Calculated properties

[r2SCAN+U+rVV10] Ta3TiO6 in R-3: compression modulus = 175 GPa
[r²SCAN] Y2ON in C2/c: compression modulus = 165 GPa
[PET-OMat-S (machine-learned potential)] TaWPd6 in Cmmm: compression modulus = 209 GPa
[r²SCAN] GaZn2La3 in Cmmm: compression modulus = 49 GPa
[r2SCAN+rVV10] γ-MoC in P-6m2: compression modulus = 370 GPa
[r²SCAN] Sn2PdLa in P21/m: compression modulus = 79 GPa
[r²SCAN] NiCo3Sb12 in R-3: compression modulus = 88 GPa
[r²SCAN] Mo3V in Fm-3m: compression modulus = 258 GPa
[r²SCAN] Ba2PdSi in R3m: compression modulus = 17 GPa
[r2SCAN+rVV10] CaInSn2Te4 in P2/m: compression modulus = 45 GPa
[r²SCAN] Rh3DyC in Pm-3m: compression modulus = 216 GPa
[MACE-MPA-0 (machine-learned potential)] Sn3Ge4C3 in Cm: compression modulus = 71 GPa
[r²SCAN] ZnNi2FeN in P4/mmm: compression modulus = 195 GPa
[r2SCAN+rVV10] C2H13B11KNO in C2/m: compression modulus = 16 GPa
[GGA-PBEsol] ZrHfCo4Si4 in Cmmm: compression modulus = 203 GPa
[GGA-PBEsol] Ag4Au3 in Immm: compression modulus = 143 GPa